Calculated properties

Formula & Symmetry & Functional & Remark & Result \\
\hline
La2MgTiO6 & P21/c & r2SCAN & - & second-order elastic constant C44 105 GPa; second-order elastic constant C55 101 GPa; second-order elastic constant C66 84.5 GPa; second-order elastic constant C15 -2.1 GPa; second-order elastic constant C25 1.4 GPa; second-order elastic constant C35 -2.6 GPa \\
AgPdSbSe3 & No. 19 & r2SCAN+rVV10 & - & second-order elastic constant C11 37.4 GPa; second-order elastic constant C12 30.8 GPa; second-order elastic constant C13 34.3 GPa; second-order elastic constant C22 69.2 GPa; second-order elastic constant C23 28.1 GPa; second-order elastic constant C33 50.6 GPa \\
BaAu2GeS4 & No. 23 & r2SCAN+rVV10 and r2SCAN & - & second-order elastic constant C11 90.1 GPa; second-order elastic constant C12 36.4 GPa; second-order elastic constant C13 22.5 GPa; second-order elastic constant C22 40.9 GPa; second-order elastic constant C23 27.2 GPa; second-order elastic constant C33 53.1 GPa \\
Na5Er4Si4O16F & No. 82 & r2SCAN & - & second-order elastic constant C16 -8.5 GPa \\
monoclinic sodium yttrium chloride & No. 14 & r2SCAN+rVV10 & - & second-order elastic constant C44 10.9 GPa; second-order elastic constant C55 9.2 GPa; second-order elastic constant C66 15.2 GPa; second-order elastic constant C15 -1.0 GPa; second-order elastic constant C25 0.1 GPa; second-order elastic constant C35 3.4 GPa \\
Ca3Hf2ZrN6 & C2/m & r2SCAN & - & second-order elastic constant C11 392 GPa; second-order elastic constant C12 88.6 GPa; second-order elastic constant C13 72.7 GPa; second-order elastic constant C22 392 GPa; second-order elastic constant C23 72.9 GPa; second-order elastic constant C33 363 GPa \\
LaAu4Zn2 & I4/mmm & r2SCAN & - & second-order elastic constant C11 154 GPa; second-order elastic constant C12 108 GPa; second-order elastic constant C13 72.6 GPa; second-order elastic constant C33 194 GPa; second-order elastic constant C44 20.1 GPa; second-order elastic constant C66 20.4 GPa \\
CuC4N2H4Cl2 & C2/m & r2SCAN+rVV10 & - & second-order elastic constant C46 -3.0 GPa \\
La5GeSi2 & I4/mcm & r2SCAN & - & second-order elastic constant C11 106 GPa; second-order elastic constant C12 38.9 GPa; second-order elastic constant C13 35.5 GPa; second-order elastic constant C33 63.4 GPa; second-order elastic constant C44 29.1 GPa; second-order elastic constant C66 31.3 GPa \\
Cs2Mo3O9(TeO3) & No. 173 & r2SCAN & - & second-order elastic constant C11 113 GPa; second-order elastic constant C12 44.4 GPa; second-order elastic constant C13 28.8 GPa; second-order elastic constant C33 47.9 GPa; second-order elastic constant C44 16.6 GPa \\
VWAs4 & Cm & r2SCAN & - & second-order elastic constant C46 15.1 GPa \\
Y7Cu3 & P63mc & r2SCAN & - & second-order elastic constant C11 86.5 GPa; second-order elastic constant C12 38.9 GPa; second-order elastic constant C13 35.9 GPa; second-order elastic constant C33 81.9 GPa; second-order elastic constant C44 13.0 GPa \\
BaNi2Si & No. 59 & r2SCAN & - & second-order elastic constant C11 171 GPa; second-order elastic constant C12 40.0 GPa; second-order elastic constant C13 36.2 GPa; second-order elastic constant C22 126 GPa; second-order elastic constant C23 51.2 GPa; second-order elastic constant C33 90.5 GPa \\
La5SbTe5 & No. 12 & r2SCAN+rVV10 & - & second-order elastic constant C46 -0.3 GPa \\
PbPtO2 & No. 74 & r2SCAN & - & second-order elastic constant C11 224 GPa; second-order elastic constant C12 85.7 GPa; second-order elastic constant C13 88.2 GPa; second-order elastic constant C22 152 GPa; second-order elastic constant C23 85.9 GPa; second-order elastic constant C33 100 GPa \\
strontium sulphite & No. 62 & r2SCAN & - & second-order elastic constant C11 102 GPa; second-order elastic constant C12 28.0 GPa; second-order elastic constant C13 28.8 GPa; second-order elastic constant C22 128 GPa; second-order elastic constant C23 47.6 GPa; second-order elastic constant C33 132 GPa \\
RbFeCl3·2H2O & Pcca & r2SCAN+U & elastically unstable & second-order elastic constant C44 -0.5 GPa; second-order elastic constant C55 10.1 GPa; second-order elastic constant C66 0.6 GPa \\
MgIr2Ge & No. 123 & r2SCAN & - & second-order elastic constant C11 335 GPa; second-order elastic constant C12 128 GPa; second-order elastic constant C13 188 GPa; second-order elastic constant C33 228 GPa; second-order elastic constant C44 94.5 GPa; second-order elastic constant C66 123 GPa \\
C12H9I2N3Pb & No. 9 & r2SCAN+rVV10 & - & second-order elastic constant C46 1.1 GPa \\
La2As & No. 139 & r2SCAN+rVV10 & - & second-order elastic constant C11 110 GPa; second-order elastic constant C12 30.8 GPa; second-order elastic constant C13 40.2 GPa; second-order elastic constant C33 124 GPa; second-order elastic constant C44 33.8 GPa; second-order elastic constant C66 51.6 GPa \\
ZnGa3Al12 & No. 123 & r2SCAN & - & second-order elastic constant C11 122 GPa; second-order elastic constant C12 59.0 GPa; second-order elastic constant C13 68.9 GPa; second-order elastic constant C33 121 GPa; second-order elastic constant C44 31.0 GPa; second-order elastic constant C66 30.3 GPa \\
ScPtAg & No. 63 & r2SCAN & - & second-order elastic constant C11 165 GPa; second-order elastic constant C12 113 GPa; second-order elastic constant C13 132 GPa; second-order elastic constant C22 168 GPa; second-order elastic constant C23 61.8 GPa; second-order elastic constant C33 188 GPa \\
Sr4RhCu3 & No. 25 & r2SCAN & - & second-order elastic constant C11 62.0 GPa; second-order elastic constant C12 19.1 GPa; second-order elastic constant C13 24.9 GPa; second-order elastic constant C22 54.2 GPa; second-order elastic constant C23 24.4 GPa; second-order elastic constant C33 37.2 GPa \\
Ba2AlGe2 & No. 72 & r2SCAN & - & second-order elastic constant C44 12.6 GPa; second-order elastic constant C55 20.2 GPa; second-order elastic constant C66 13.8 GPa \\
Ba2Ga2Al & No. 12 & r2SCAN & - & second-order elastic constant C46 1.8 GPa \\
ErPd2Si2 & No. 139 & r2SCAN & - & second-order elastic constant C11 212 GPa; second-order elastic constant C12 80.5 GPa; second-order elastic constant C13 127 GPa; second-order elastic constant C33 235 GPa; second-order elastic constant C44 68.8 GPa; second-order elastic constant C66 46.4 GPa \\
Y2AuZn & P4/mmm & r2SCAN & - & second-order elastic constant C11 124 GPa; second-order elastic constant C12 62.3 GPa; second-order elastic constant C13 51.2 GPa; second-order elastic constant C33 125 GPa; second-order elastic constant C44 43.3 GPa; second-order elastic constant C66 46.4 GPa \\
NiPSe4 & C2/m & r2SCAN+rVV10 & - & second-order elastic constant C46 -16.4 GPa \\
NbAlB3 & No. 63 & r2SCAN & - & second-order elastic constant C11 291 GPa; second-order elastic constant C12 197 GPa; second-order elastic constant C13 125 GPa; second-order elastic constant C22 473 GPa; second-order elastic constant C23 96.7 GPa; second-order elastic constant C33 525 GPa \\
Pt2SnSb & Pmma & r2SCAN & - & second-order elastic constant C44 30.2 GPa; second-order elastic constant C55 43.6 GPa; second-order elastic constant C66 43.6 GPa \\
Rh2PtSn4 & No. 166 & r2SCAN & - & second-order elastic constant C11 175 GPa; second-order elastic constant C12 118 GPa; second-order elastic constant C13 94.9 GPa; second-order elastic constant C33 211 GPa; second-order elastic constant C44 68.2 GPa; second-order elastic constant C14 3.0 GPa \\
orthorhombic Tb2TiO5 & - & r2SCAN & - & second-order elastic constant C44 100 GPa; second-order elastic constant C55 60.5 GPa; second-order elastic constant C66 73.8 GPa \\